YZrHCl [R3m] by PET-MAD-S 1.6 (machine-learned potential) -> unit cell volume (hexagonal axes, 12 atoms) 233.5 Å³
Ba2PtFeZn6 [Fm-3m] by DFT (PBEsol) -> unit cell volume (Z = 4) 870.8 Å³, volume per atom 21.77 Å³
BaPb<sub>2</sub>O<sub>3</sub> [Immm] by DFT-LDA -> unit cell volume 214.2 Å³, number of formula units Z 2
CeCoCl6 [P-1] by r2SCAN+U+rVV10 -> unit cell volume (8 atoms) 204.9 Å³, volume per atom 25.61 Å³
Co2HfGe [Fm-3m] by r2SCAN meta-GGA -> unit cell volume 215.7 Å³, number of atoms in the cell 16
niobium diselenide [P6<sub>3</sub>/mmc] by PBE+D3(BJ) -> unit cell volume (6 atoms) 127.0 Å³, volume per atom 21.17 Å³
antifluorite potassium sulfide by DFT (PBEsol) -> unit cell volume (12 atoms) 396.0 Å³, volume per atom 33.00 Å³
YGaCO [P6<sub>3</sub>mc] by MS-B86bl -> unit cell volume 110.7 Å³, number of formula units Z 2
Ca<sub>6</sub>FeN<sub>5</sub> [P6<sub>3</sub>/mcm] by r2SCAN meta-GGA -> unit cell volume (Z = 2) 407.0 Å³
CdHgZn<sub>2</sub>S<sub>4</sub> [I-42m] by DFT (PBEsol) -> unit cell volume 352.1 Å³, number of atoms in the cell 16
ilmenite-type magnesium metasilicate by DFT-LDA -> unit cell volume (hexagonal axes, Z = 6) 259.4 Å³
Al2PAs [Cm] by GFN1-xTB (tight binding) -> unit cell volume (24 atoms) 514.5 Å³
RbCoMn<sub>2</sub>O<sub>6</sub> [P-31m] by r2SCAN+U -> unit cell volume 140.7 Å³, number of formula units Z 1
Co<sub>5</sub>Ge<sub>2</sub>Si<sub>3</sub> [C2/m] by PET-OMat-S (machine-learned potential) -> unit cell volume (20 atoms) 231.1 Å³
mullite-type Bi<sub>2</sub>Fe<sub>4</sub>O<sub>9</sub> by r2SCANh -> unit cell volume 405.0 Å³, number of atoms in the cell 30, volume per atom 13.50 Å³
Li<sub>2</sub>CdSiSe<sub>2</sub>Te<sub>2</sub> [Fmm2] by PET-MAD-S 1.6+D3(BJ) (machine-learned potential) -> unit cell volume 842.8 Å³, number of formula units Z 4
NaAuO2 [Cmcm] by r2SCAN+rVV10 -> unit cell volume (Z = 4) 226.7 Å³, volume per atom 14.17 Å³
TaNb<sub>5</sub>S<sub>4</sub>O<sub>4</sub> [Pm] by SevenNet-l3i5 (machine-learned potential) -> unit cell volume 245.8 Å³, number of formula units Z 1, volume per atom 17.56 Å³
Nb<sub>2</sub>CoB<sub>2</sub> [Immm] by r2SCAN meta-GGA -> unit cell volume (10 atoms) 110.7 Å³
VPt<sub>2</sub>Ga [P6<sub>3</sub>/mmc] by r2SCAN meta-GGA (remark: doubtful) -> unit cell volume (8 atoms) 125.9 Å³
Fe<sub>7</sub>Al<sub>2</sub> [P-3m1] by MEAM (force field) -> unit cell volume 107.7 Å³, number of formula units Z 1
trinickel silicide [Fm-3m] by MACE-MPA-0 (machine-learned potential) -> unit cell volume (16 atoms) 172.6 Å³
Li<sub>4</sub>CoFeS<sub>4</sub> [P3m1] by r2SCAN meta-GGA -> unit cell volume (Z = 1) 160.8 Å³
ilmenite-type cadmium metastannate by DFT-LDA -> unit cell volume (hexagonal axes, 30 atoms) 378.9 Å³, volume per atom 12.63 Å³
Co<sub>6</sub>NiPd [Pm] by DFT (PBEsol) -> unit cell volume 88.00 Å³, number of formula units Z 1
Ba<sub>3</sub>NpO<sub>6</sub> [C2/m] by r2SCAN meta-GGA -> unit cell volume (20 atoms) 367.2 Å³
RhPd2PtZn4 [I4/mmm] by r2SCAN meta-GGA -> unit cell volume (Z = 2) 220.0 Å³
Hf<sub>2</sub>MnPt<sub>9</sub> [P4/mmm] by r2SCAN meta-GGA -> unit cell volume 188.8 Å³, number of formula units Z 1
Mg(OH)2 [Pna21] by r2SCAN+rVV10 -> unit cell volume (Z = 4) 151.6 Å³
InBSF4 [F-43m] by DFT (PBE) -> unit cell volume 376.7 Å³, number of atoms in the cell 28, volume per atom 13.45 Å³
CaLu<sub>3</sub> [P-6m2] by r2SCAN meta-GGA -> unit cell volume (Z = 1) 126.6 Å³
SbGaO3 [Pcca] by r2SCAN meta-GGA -> unit cell volume 267.7 Å³, number of atoms in the cell 20